1. C8H20ClCrNO3 [No. 5]: r²SCAN+rVV10 shifted to the HSE06 gap refractive index at long wavelengths 1.70, electronic permittivity 2.90, refractive index at 589 nm 1.73, birefringence at long wavelengths 0.052, birefringence at 589 nm 0.057, Abbe number 32
2. ordered MgHf0.5Ti0.5N2 [No. 10], holes in the valence band: r²SCAN + SOC (remark: The undoped crystal's own electrons and holes change the coefficient by 10 μV/K or more up to 10¹⁸ per cm³ at 900 K, and the second set's often at heavier doping and lower temperature too. Those values hang on the gap, and on giving electrons and holes the same relaxation time. r2SCAN usually makes a gap too narrow. HSE06 gives these bands a gap of 1.54 eV) highest power factor over relaxation time (300 K) 15 ×10¹⁰ W/(m K² s), highest power factor over relaxation time (600 K) 44 ×10¹⁰ W/(m K² s), highest power factor over relaxation time (900 K) 74 ×10¹⁰ W/(m K² s)